DFT results

TiCu₂Ga₃ (Cmmm)
functional: r2SCAN meta-GGA
ρλ along the worst axis: 27.4 ×10⁻¹⁶ Ω m²

LaYCo (Cm)
functional: r2SCAN meta-GGA
ρλ along the worst axis: 69.4 ×10⁻¹⁶ Ω m²